When I$_{6}$Na$_{2}$TlY (space group R3) is calculated with r2SCAN+rVV10, the volume of the conventional unit cell (hexagonal axes) is 1203 Å³ and the number of atoms in the cell is 30.
When Cd4Al3GaAs4O4 (space group P1) is calculated with GGA-PBEsol, the volume of the conventional unit cell (16 atoms) is 299.6 Å³.
When BiF$_{6}$Rb$_{2}$Tl (space group R3) is calculated with r2SCAN+rVV10, the volume of the conventional unit cell (hexagonal axes, Z = 3) is 616.5 Å³.
When N$_{3}$NaZr$_{2}$ (space group Immm) is calculated with r²SCAN, the volume of the conventional unit cell is 147.6 Å³ and the number of formula units Z is 2.
When CrMn$_{2}$O$_{6}$Sb (space group P2$_{1}$/c) is calculated with r2SCAN+U, the volume of the conventional unit cell is 212.8 Å³ and the number of atoms in the cell is 20.
We ran PBE+D3 on pyrite-type NiSe2 (space group Pa-3) (remark: D3 may have made this false) and found that its volume of the conventional unit cell (Z = 4) is 200.6 Å³.
We ran r²SCAN on AlSn$_{3}$Zr$_{5}$ (space group P6$_{3}$/mcm) and found that its volume of the conventional unit cell (Z = 2) is 387.5 Å³ and its volume per atom is 21.53 Å³.
We ran MACE-MPA-0 (machine-learned potential) on NbPd2 (space group I4/mmm) and found that its volume of the conventional unit cell is 98.81 Å³ and its number of formula units Z is 2.
When NbPt$_{2}$S$_{2}$Se$_{4}$ (space group P3m1) is calculated with rVV10, the volume of the conventional unit cell is 194.7 Å³ and the number of atoms in the cell is 9.
When CrIrRh$_{2}$ (space group P4/mmm) is calculated with r²SCAN, the volume of the conventional unit cell (Z = 1) is 54.56 Å³.
When GaSb$_{3}$Se$_{4}$Te$_{2}$ (space group Cm) is calculated with LDA, the volume of the conventional unit cell is 527.4 Å³ and the number of formula units Z is 2.
When BrNpO (space group P4/nmm) is calculated with r²SCAN, the volume of the conventional unit cell is 127.4 Å³, the number of atoms in the cell is 6 and the volume per atom is 21.23 Å³.
We ran r²SCAN on Ag$_{3}$Sb (space group Pmm2) and found that its volume of the conventional unit cell (Z = 1) is 78.79 Å³.
When Pd$_{11}$SiSr (space group C2/m) is calculated with r²SCAN, the volume of the conventional unit cell is 427.4 Å³ and the number of formula units Z is 2.
We ran PBEsol+D3(BJ) on Be3HgS2Te2 (space group R3m) and found that its volume of the conventional unit cell (hexagonal axes) is 483.8 Å³ and its number of formula units Z is 3.
We ran r2SCAN+rVV10 on HgSeSn (space group Cmme) and found that its volume of the conventional unit cell (12 atoms) is 318.6 Å³.
When GaHfNi$_{2}$ (space group Fm-3m) is calculated with MS-B86bl, the volume of the conventional unit cell is 217.8 Å³ and the number of formula units Z is 4.
When Al$_{2}$CFe$_{2}$La$_{2}$ (space group C2/m) is calculated with HSE, the volume of the conventional unit cell (14 atoms) is 266.3 Å³.
We ran LDA on GaBiS (space group C2/m) and found that its volume of the conventional unit cell (12 atoms) is 306.2 Å³.
We ran r2SCAN+U on F3 K1 Ti1 (space group Pnma, #62) and found that its volume of the conventional unit cell is 296.4 Å³ and its number of atoms in the cell is 20.
When AgCo$_{2}$Pd (space group P2/m) is calculated with PET-OMat-S (machine-learned potential), the volume of the conventional unit cell is 55.59 Å³ and the number of atoms in the cell is 4.
We ran GGA-PBEsol on ZnHgSTe (space group R3m) and found that its volume of the conventional unit cell (hexagonal axes) is 319.0 Å³ and its number of formula units Z is 3.
When I$_{2}$O$_{2}$Zr (space group P-1) is calculated with r2SCAN+D3(BJ), the volume of the conventional unit cell (Z = 2) is 269.2 Å³.
We ran GGA-PBEsol on AgO$_{6}$PdPt$_{2}$ (space group Cmmm) and found that its volume of the conventional unit cell is 230.7 Å³ and its number of formula units Z is 2.